{"compound": "SnCoCdSe4", "space_group": "I-4", "method": "HSE06 hybrid DFT", "remark": "not the ground state", "unit-cell volume [Å³]": 387.7, "number of atoms in the cell": 14, "volume per atom [Å³]": 27.70}
{"compound": "Zn5AuLa2", "space_group": "Cmcm", "method": "r2SCAN meta-GGA", "unit-cell volume (Z = 4) [Å³]": 664.0}
{"compound": "Mn2TiB6", "space_group": "R-3m", "method": "SevenNet-l3i5 (machine-learned potential)", "cell volume (hexagonal axes, 27 atoms) [Å³]": 210.8}
{"compound": "La2NiCuGe2", "space_group": "P-6m2", "method": "r2SCAN meta-GGA", "unit cell volume [Å³]": 130.2, "number of formula units Z": 1, "volume per atom [Å³]": 21.70}
{"compound": "Ti2HoNaO6", "space_group": "Pmn21", "method": "DFT (PBEsol)", "unit cell volume (20 atoms) [Å³]": 216.0}
{"compound": "ZnIr2Sn2", "space_group": "C2/m", "method": "DFT (PBEsol)", "conventional cell volume [Å³]": 179.1, "number of atoms in the cell": 10}
{"compound": "W2BiEuO9", "space_group": "Pnma", "method": "r²SCAN+D3", "volume of the unit cell (Z = 4) [Å³]": 724.9, "volume per atom [Å³]": 13.94}
{"compound": "NbHfN2", "space_group": "P-6", "method": "PET-OMat-S (machine-learned potential)", "unit cell volume [Å³]": 146.5, "number of formula units Z": 3}